YLuCd2P2O2 (P2/m) was studied in PBEsol, where its unit cell volume equals 281.4 Å³ and its number of formula units Z equals 2.
CoFeGaV (F4̄3m) was studied in SevenNet-0 (machine-learned potential), where its volume of the conventional unit cell (Z = 4) equals 189.4 Å³ and its volume per atom equals 11.84 Å³.
Ag₃P₆Si₃Sn₂ (I4̄3m) was studied in r2SCAN, where its volume of the conventional unit cell (Z = 4) equals 1127 Å³ and its volume per atom equals 20.13 Å³.
MgCu2-type SrAl2 (Fd-3m) was studied in PET-OMAD-S (machine-learned potential), where its cell volume V (24 atoms) equals 549.8 Å³ and its volume per atom equals 22.91 Å³.